First-principles data

1. Mg2SnO4 (P4122), (100) surface, ending in Mg (out of Mg2O2) over 2 O: DFT (r2SCAN) out-of-plane displacement of outer magnesium atoms (positive away from the slab centre) 0.21 Å
2. NbPtSi (Pnma), (210) surface, ending in Si over Nb: DFT (r2SCAN) out-of-plane displacement of outer silicon atoms (positive away from the slab centre) -0.03 Å
3. KZnSb (P63/mmc, hexagonal), (0001) slab, outermost layer a half-occupied layer of K, subsurface ZnSb: r2SCAN+rVV10 (remark: The ionisation energy lies outside the usual range, so it may be wrong) out-of-plane displacement of outer potassium atoms (positive away from the slab centre) -0.35 Å
4. Y4AsTe2Se (P2/m, monoclinic), (111) slab, outermost layer 2 Y, subsurface AsTe2Se: r2SCAN+rVV10 out-of-plane displacement of outer yttrium atoms (positive away from the slab centre) -0.28 Å
5. Nd2TeS2 (P-3m1, trigonal), (10-10) slab, outermost layer a half-occupied layer of Te, subsurface NdS: r2SCAN+rVV10 out-of-plane displacement of outer tellurium atoms (positive away from the slab centre) -0.08 Å
6. C32H28CaO14PbS4 (C2/m), (010) surface, ending in 2 H over C2S: r2SCAN+rVV10 out-of-plane displacement of outer hydrogen atoms (positive away from the slab centre) -0.55 Å
7. CaNi2Ge2 (I4/mmm, tetragonal), (001) slab, outermost layer a half-occupied layer of Ca, subsurface Ge: DFT (r2SCAN) out-of-plane displacement of outer calcium atoms (positive away from the slab centre) -0.36 Å
8. UIrGa5 (P4/mmm, tetragonal), (112) slab, outermost layer 2 Ga, subsurface UIrGa: DFT (r2SCAN) out-of-plane displacement of outer gallium atoms (positive away from the slab centre) 0.15 Å
9. BiCuS2 (Pnma), (102) surface, ending in S over 2 Cu: r2SCAN+rVV10 out-of-plane displacement of outer sulfur atoms (positive away from the slab centre) 0.07 Å
10. Mg2AgSn (P4/mmm, tetragonal), (001) slab, outermost layer a half-occupied layer of Sn, subsurface Mg: DFT (r2SCAN) out-of-plane displacement of outer tin atoms (positive away from the slab centre) -0.40 Å
11. C15 ZrW2, (110) slab, outermost layer a half-occupied layer of W, subsurface ZrW: DFT (r2SCAN) out-of-plane displacement of outer tungsten atoms (positive away from the slab centre) -0.24 Å
12. CaNbF6 (C2/m, monoclinic), (11-1) slab, outermost layer F, subsurface CaNbF4: DFT (r2SCAN) out-of-plane displacement of outer fluorine atoms (positive away from the slab centre) -0.02 Å
13. α-potassium erbium tungstate, (110) slab, outermost layer O, subsurface 2 O: DFT (r2SCAN) out-of-plane displacement of outer oxygen atoms (positive away from the slab centre) 0.01 Å
14. BiIrS (P213), (100) surface, ending in BiS over Ir: DFT (r2SCAN) out-of-plane displacement of outer sulfur atoms (positive away from the slab centre) -0.16 Å, out-of-plane displacement of outer bismuth atoms (positive away from the slab centre) 0.09 Å
15. MgGa2F6 (C2/c, monoclinic), (31-1) slab, outermost layer a half-occupied layer of F, subsurface F, a half-occupied layer of F and F: DFT (r2SCAN) out-of-plane displacement of outer fluorine atoms (positive away from the slab centre) -0.96 Å
16. cubic Laves phase CaPt2, (111) slab, outermost layer a half-occupied layer of Pt, subsurface Ca: DFT (r2SCAN) out-of-plane displacement of outer platinum atoms (positive away from the slab centre) -0.06 Å
17. GdCoSi2 (Cmcm, orthorhombic), (110) slab, outermost layer Gd, subsurface Si: DFT (r2SCAN) out-of-plane displacement of outer gadolinium atoms (positive away from the slab centre) -0.21 Å
18. Mg2ZnSeS2 (Cmc21, orthorhombic), (110) slab, outermost layer MgZnSeS, subsurface Mg2S2: DFT (r2SCAN) out-of-plane displacement of outer zinc atoms (positive away from the slab centre) -0.43 Å, out-of-plane displacement of outer sulfur atoms (positive away from the slab centre) 0.06 Å, out-of-plane displacement of outer magnesium atoms (positive away from the slab centre) -0.37 Å, out-of-plane displacement of outer selenium atoms (positive away from the slab centre) 0.15 Å
19. SrEr2O4 (Pnma, orthorhombic), (100) slab, outermost layer a half-occupied layer of Sr, subsurface O: DFT (r2SCAN) out-of-plane displacement of outer strontium atoms (positive away from the slab centre) -0.16 Å
20. Ni(BF4)F (C2/c, monoclinic), (100) slab, outermost layer F, subsurface NiBF3: r2SCAN+U out-of-plane displacement of outer fluorine atoms (positive away from the slab centre) 0.03 Å
21. Ca2GeS4 (Pnma, orthorhombic), (100) slab, outermost layer Ca, subsurface 2 S: r2SCAN+rVV10 out-of-plane displacement of outer calcium atoms (positive away from the slab centre) -1.28 Å
22. ScCo3C (Pm-3m, cubic), (110) slab, outermost layer a half-occupied layer of Co, subsurface ScCoC: DFT (r2SCAN) out-of-plane displacement of outer cobalt atoms (positive away from the slab centre) -0.19 Å
23. Pd5SbAs (P4/mmm, tetragonal), (100) slab, outermost layer a half-occupied layer of Pd2Sb, subsurface Pd3As: DFT (r2SCAN) out-of-plane displacement of outer palladium atoms (positive away from the slab centre) -0.17 Å, out-of-plane displacement of outer antimony atoms (positive away from the slab centre) -0.10 Å
24. ordered Sr0.75Ca0.25O (Cmmm, orthorhombic), (201) slab, outermost layer Sr3CaO4, subsurface Sr3CaO4: DFT (r2SCAN) out-of-plane displacement of outer calcium atoms (positive away from the slab centre) -0.17 Å, out-of-plane displacement of outer strontium atoms (positive away from the slab centre) 0.01 Å